Calculated properties

formula; space group; functional; calculated band-gap energy (incl. SOC) [eV]
monoclinic YZrTe3; No. 12; HSE06 hybrid DFT; 0.00
orthorhombic Ca2PdAu3; No. 25; r2SCAN meta-GGA; 0.00